Formula  Space group  Theory  Result
InSn2S4  R-3m  r2SCAN+rVV10  cell volume V (hexagonal axes) 487.2 Å³; number of atoms in the cell 21
orthorhombic Sc2TiN3  Immm  PET-OMAD-S (machine-learned potential)  cell volume V (12 atoms) 124.8 Å³
orthorhombic Li2AlMoO4  Cmc21  r2SCAN+U  cell volume V (Z = 4) 289.0 Å³; volume per atom 9.030 Å³
monoclinic ScGaN2  P2/m  r2SCAN  cell volume V 93.28 Å³; number of atoms in the cell 8
tetragonal AuAg  I41/amd  MS1  cell volume V 135.4 Å³; number of atoms in the cell 8
Fe2P  P-62m  BEEF-vdW  cell volume V (Z = 3) 100.6 Å³
monoclinic CoSe2  C2/m  HSE06  cell volume V (18 atoms) 304.3 Å³; volume per atom 16.90 Å³
trigonal TaVC  P3m1  PET-OMat-S (machine-learned potential)  cell volume V 37.40 Å³; number of atoms in the cell 3